DFT results

Q: What does r2SCAN give for HoAl3SiC4 in P3m1?
A: The E$_{form}$ is -0.34 eV per atom.

Q: What does r²SCAN+rVV10 give for monoclinic NaOH·3H$_{2}$O in #8?
A: The E$_{form}$ is -1.15 eV per atom.

Q: What does r²SCAN+rVV10 give for HgBi in R-3m?
A: The E$_{form}$ is 0.19 eV per atom.

Task: estimate the r2SCAN result for cubic Ca$_{4}$MgRh$_{3}$H$_{12}$ in #229.
Answer: E$_{form}$ -0.56 eV per atom

Task: estimate the r2SCAN result for orthorhombic BaPdAs$_{2}$ in #63.
Answer: E$_{form}$ -0.91 eV per atom

Q: What does PBEsol give for tetragonal BaRh$_{2}$Si$_{2}$ in #139?
A: The E$_{form}$ is -0.89 eV per atom.

Task: estimate the r²SCAN+rVV10 result for hexagonal BaAgGa in #187.
Answer: E$_{form}$ -0.34 eV per atom

Task: estimate the PBE result for RbYbH3 in Pm-3m.
Answer: E$_{form}$ -0.33 eV per atom

Q: What does r2SCAN give for orthorhombic NbCoB$_{2}$ in #62?
A: The E$_{form}$ is -0.60 eV per atom.

Task: estimate the r2SCAN result for hexagonal TiRhGa in #194.
Answer: E$_{form}$ -0.76 eV per atom

Task: estimate the HSE06 result for monoclinic CoAlO(AsO$_{4}$) in #15.
Answer: E$_{form}$ -1.93 eV per atom

Task: estimate the r2SCAN result for NbMo2Ge in P42/mmc.
Answer: E$_{form}$ -0.27 eV per atom